PbHgF4 in I41/amd, tetragonal / optB86b-vdW / D_calc 8.44 g/cc / decomposition energy (negative if stable) -3 meV atom⁻¹
MnFe4Al8 in I4/mmm, tetragonal / r²SCAN / D_calc 5.04 g/cc / decomposition energy (negative if stable) 72 meV atom⁻¹ / cohesion energy 4.08 eV atom⁻¹ / DOS at E_F 0.44 per eV per atom